Hf1 O6 Se2 [No. 14], (10-2) surface plane, terminated by a half-occupied layer of HfSe2, with O beneath, from the bulk band edges by HSE06 -> surface ionization energy 7.81 eV
Ra2USe4 (radium uranium selenide) [No. 55] by r2SCAN+rVV10 -> abs(m_spin) on U (SOC) 1.89 μ_B
Li-Ni-Ir-Zn compound Li3NiIr5Zn [No. 8], (40-3) surface plane, no spin by PBEsol -> specific surface energy 2.04 J m-2
amorphous In69Zn18Hf13 oxide by r2SCAN (remark: a learned potential made the glass) -> static dielectric constant 17.726